Calculated properties

1. Mg5CdO6 in C2/m, N replacing O (N_O), site 4i at 0.24 0 0.77, in the growth that favours it most: r2SCAN with HSE06 band edges formation energy with the Fermi level at midgap 3.66 eV
2. CdZnTe2 in R3m, In on Cd's site, in the growth that favours it most: r2SCAN+rVV10 with HSE06 band edges (remark: further charges may be stable) formation energy with the Fermi level at midgap 0.10 eV
3. Li3BS3 in Pnma, Cl replacing S (Cl_S), site 8d at 0.08 0.59 0.24, in the growth that favours it most: r2SCAN with HSE06 band edges formation energy with the Fermi level at midgap 1.72 eV
4. n = 2 Ruddlesden–Popper Sr3Ti2O7, F replacing O (F_O), site 4e at 0 0 0.31, in the growth that favours it most: r2SCAN with HSE06 band edges formation energy with the Fermi level at midgap -1.81 eV
5. BaCuSeF in P4/nmm, Ba vacancy, in the growth that favours it most: r2SCAN with HSE06 band edges (remark: further charges may be stable) formation energy with the Fermi level at midgap -0.28 eV
6. Cu2MgSiS4 in Pmn21, Co on Mg's site, in the growth that favours it most: r2SCAN with HSE06 band edges formation energy with the Fermi level at midgap 0.03 eV
7. chalcopyrite AgGaS2, N replacing S (N_S), in the growth that favours it most: r2SCAN with HSE06 band edges formation energy with the Fermi level at midgap 2.40 eV
8. PrInO3 perovskite, Zr replacing Pr (Zr_Pr), in the growth that favours it most: r2SCAN with HSE06 band edges formation energy with the Fermi level at midgap 0.62 eV
9. Te2Se in P63mc, Sb replacing Se (Sb_Se), in the growth that favours it most: r2SCAN+rVV10 with HSE06 band edges (remark: further charges may be stable) formation energy with the Fermi level at midgap 1.36 eV
10. HgZnS2 in Cm, Li on Hg's site, site 2a at 0 0 0, in the growth that favours it most: r2SCAN with HSE06 band edges formation energy with the Fermi level at midgap 0.09 eV
11. BaGeOF4 in Pbcm, O vacancy (V_O), in the growth that favours it most: r2SCAN with HSE06 band edges (remark: further charges may be stable) formation energy with the Fermi level at midgap 1.69 eV
12. Cu3Ga3Te4Se2 in C2, Te vacancy (V_Te), site 4c at 0.17 0.26 0.17, in the growth that favours it most: r2SCAN+rVV10 with HSE06 band edges (remark: further charges may be stable) formation energy with the Fermi level at midgap 2.19 eV
13. CdZnSe2 in Cm, Se on the Cd site (Se_Cd), site 2a at 0 0 0, in the growth that favours it most: r2SCAN+rVV10 with HSE06 band edges formation energy with the Fermi level at midgap 1.56 eV
14. Ba2Sn3O8 in C2/m, native O interstitial (O_i), in the growth that favours it most: r2SCAN with HSE06 band edges formation energy with the Fermi level at midgap 1.91 eV
15. Ag6SiO4(SeO4) in I41/amd, F replacing O (F_O), site 16h at 0 0.06 0.82, in equilibrium with the phases into which the crystal would decompose: r2SCAN with HSE06 band edges (remark: further charges may be stable) formation energy with the Fermi level at midgap 0.93 eV
16. Y3CuGeS7 in P63, Y on the Cu site (Y_Cu), in the growth that favours it most: r2SCAN with HSE06 band edges (remark: further charges may be stable) formation energy with the Fermi level at midgap 2.45 eV